{"compound": "CeYP2", "space_group": "R-3m", "method": "HSE06", "calculated band gap [eV]": 0.00}
{"compound": "a-Si0.56Mg0.44O1.115N0.296", "method": "r2SCAN+rVV10", "remark": "a learned potential made the glass", "Cahill-Pohl minimum thermal conductivity at 300 K [W/(m K)]": 1.3, "Cahill-Pohl minimum thermal conductivity at high temperature [W/(m K)]": 1.7, "longitudinal speed of sound [km/s]": 7.34, "transverse speed of sound [km/s]": 4.09}
{"compound": "amorphous Ge50Sb20Te30", "method": "r2SCAN+rVV10", "remark": "a learned potential made the glass; this method failed its lab check; its conductivities tend to be low", "Allen-Feldman thermal conductivity (600 K) [W/(m K)]": 0.179}
{"compound": "Y2NiS", "space_group": "Cmcm", "method": "r2SCAN", "volume [Å³ per atom]": 20.9}
{"compound": "YIr2O6", "system": "slab cut parallel to the (11-20) plane, ~10 Å thick, indexed on the ordered crystal's axes, outermost O replaced by S", "method": "r2SCAN", "work function [eV]": 5.71}
{"compound": "triclinic SrSbS2F", "space_group": "P-1", "system": "La at the Sr position (La_Sr), most favourable growth environment for this defect, position 2i, (x, y, z) = (0.27, 0.02, 0.89)", "method": "r2SCAN+rVV10 with HSE06 band edges", "remark": "further charges may be stable", "formation energy with Fermi level at valence band top (charge +1) [eV]": -1.85}
{"compound": "monoclinic Ga3AsTe2Se", "space_group": "Cm", "method": "r2SCAN+rVV10", "density [g/cm³]": 5.41, "energy above competing phases [meV/atom]": 17, "cohesive energy [eV/atom]": 3.30}
{"compound": "hexagonal LaY2Cu6", "space_group": "P6/mmm", "method": "r2SCAN", "volume [Å³ per atom]": 18.9}
{"compound": "Na3OsBr8", "space_group": "C222", "system": "189Os Mössbauer spectrum", "method": "r2SCAN+rVV10", "isomer shift against a source of ¹⁸⁹Ir (Os) [mm/s]": 0.49}
{"compound": "monoclinic ZrO2", "space_group": "P2_1/c", "system": "Ga–F complex (Ga_Zr–F_O)", "method": "HSE06", "binding energy (positive if they attract) (Fermi level at mid-gap) [eV]": 0.56, "binding energy (positive if they attract) (Fermi level at the conduction band's bottom) [eV]": 0.95, "binding energy (positive if they attract) (between neutral defects) [eV]": 4.84}
{"compound": "orthorhombic In5P4Sb", "space_group": "Imm2", "method": "r2SCAN", "density [g/cm³]": 4.963, "mean distance to the nearest neighbour [Å]": 2.582, "lattice constant a [Å]": 4.266, "lattice constant b [Å]": 21.35, "lattice constant c [Å]": 6.022, "mean distance from the In site to its 4 nearest neighbours [Å]": 2.615}
{"compound": "monoclinic NaLiAlF5", "space_group": "C2/c", "method": "r2SCAN", "nearest neighbours (Al–F) [Å]": 1.78, "nearest neighbours (Li–F) [Å]": 1.82, "nearest neighbours (Na–F) [Å]": 2.38}
{"compound": "orthorhombic La5Sn", "space_group": "Cmmm", "method": "r2SCAN", "states at the Fermi level per eV per atom of its element (La 5d)": 1.16, "states at the Fermi level per eV per atom of its element (La 4f)": 0.13, "states at the Fermi level per eV per atom of its element (Sn 5s)": 0.027, "states at the Fermi level per eV per atom of its element (Sn 5p)": 0.29}
{"compound": "CuBS2", "space_group": "I-42d", "system": "S vacancy, in the growth that favours it most", "method": "r2SCAN with HSE06 band edges", "remark": "further charges may be stable", "formation energy with Fermi level at valence band top (charge +2) [eV]": 1.10, "formation energy with Fermi level at valence band top (charge +1) [eV]": 2.19, "formation energy with Fermi level at valence band top (charge 0) [eV]": 2.65, "formation energy with Fermi level at valence band top (charge -1) [eV]": 4.21, "formation energy with Fermi level at valence band top (charge -2) [eV]": 6.51}
{"compound": "monoclinic Y2O2(SO4)", "space_group": "C2/c", "system": "(20-1) face, outermost layer 2 O, subsurface O, from the bulk band edges", "method": "r2SCAN", "surface ionization energy [eV]": 7.09}
{"compound": "TbRhSb", "space_group": "Pnma", "method": "r2SCAN", "elastic constant (C44) [GPa]": 52.0, "elastic constant (C55) [GPa]": 49.0, "elastic constant (C66) [GPa]": 38.7}